Computed values

According to HSE06+SOC, LaPdP (P6$_{3}$/mmc, No. 194) has an intrinsic carrier concentration at 300 K of 3.5e+20 cm^-3, an intrinsic carrier concentration at 600 K of 3.9e+20 cm^-3 and an intrinsic carrier concentration at 900 K of 4.5e+20 cm^-3.